When Ag2 Mg1 Se4 Sn1 (space group I-42m) is calculated with SevenNet-l3i5 (machine-learned potential), the E_form is -0.49 eV per atom.

When Fe8 Pd1 Rh3 (space group P4/nmm) is calculated with r²SCAN, the E_form is -0.17 eV per atom.